Mg2La3Al7 in R-3m, Zn substituting for Al (7-fold site), 1 in 28
functional: DFT (PBEsol)
DOS within ~0.4 eV of E_F: 0.437 states/eV per atom

Sr2PdAu3Al4 in P-4m2
functional: DFT (r2SCAN)
temperature coefficient of resistance (TCR) at 300 K: 0.36 % per K
specific electrical resistance at 77 K: 4.9 μΩ·cm
8 nm wire resistivity at 300 K along the best of three axes: 34 μΩ·cm
current-weighted carrier mean free path ℓ (300 K): 6.1 nm
transport relaxation time τ_tr (Drude model, 300 K): 8.4 fs
electronic thermal conductivity κ_e at 300 K estimated using the Wiedemann-Franz law: 29 W/m-K

hexagonal antiperovskite Ba3BiN, free carriers (electrons)
functional: r2SCAN with spin–orbit coupling
remark: The undoped crystal's own electrons and holes change the coefficient by 10 μV/K or more up to 10¹⁸ per cm³ at 900 K, and the second set's often at heavier doping and lower temperature too. Those values hang on the gap, and on giving electrons and holes the same relaxation time. r2SCAN usually makes a gap too narrow. HSE06 gives these bands a gap of 0.99 eV
S at carrier concentration 1e+18 cm⁻³ and T = 600 K: -574 μV/K
S at carrier concentration 1e+19 cm⁻³ and T = 600 K: -379 μV/K
S at carrier concentration 1e+20 cm⁻³ and T = 600 K: -201 μV/K
S at carrier concentration 1e+21 cm⁻³ and T = 600 K: -92 μV/K

TiSn7O16 in Immm, hydrogen interstitial defect, defect formation energy minimized over growth conditions
functional: r2SCAN with HSE06 band edges
remark: further charges may be stable
defect formation energy with E_F halfway between the VBM and CBM: -0.33 eV

Na2AgAuF8 in Fmmm
functional: DFT (PBEsol)
remark: doubtful
CBM effective mass: 2.36 mₑ

GeSi7C7Sn in Pmm2, neutral F interstitial, 32-atom cell
functional: DFT (r2SCAN)
greatest distance moved by any host atom: 0.202 angstrom

Ti2Au in I4/mcm
functional: PBEsol+DMFT
highest long-lived on-site d-electron moment in the paramagnetic (PM) phase: 0.298 Bohr magnetons
largest instantaneous d-electron local moment: 1.697 Bohr magnetons
quasiparticle mass enhancement factor m*/m_b: 1.268

Ru9Pt in P-6m2
functional: SevenNet-0 (machine-learned potential)
remark: without LO-TO splitting
top zone-centre optical mode: 240 cm⁻¹

RbLiSr2Br6 in R3
functional: r2SCAN+rVV10
splitting of the top two valence bands: 0.00 eV

Y12Co5In in Immm
functional: DFT (r2SCAN)
computed bandgap energy: 0.00 eV

C6H10Cl4N4Pt in P-1
functional: HISS
remark: doubtful
reciprocal of the direction-averaged inverse hole effective mass: 4.721 mₑ

In2GeTe in I-42d, (211) surface
functional: r2SCAN+rVV10
surface formation energy: 0.61 J/m^2

KCu4AsS4 in P21
functional: r2SCANh
computed lowest direct bandgap: 2.22 eV

AmV2(P2O7)2 in P-1
functional: r2SCAN+U
ΔE_f: -2.65 eV atom⁻¹

RbKTiCl6 in P312
functional: r2SCAN+rVV10
m_h* (∥ c): 7.8 mₑ

Y4GaSeS2 in P2/m
functional: DFT (r2SCAN)
bulk elastic modulus: 79 GPa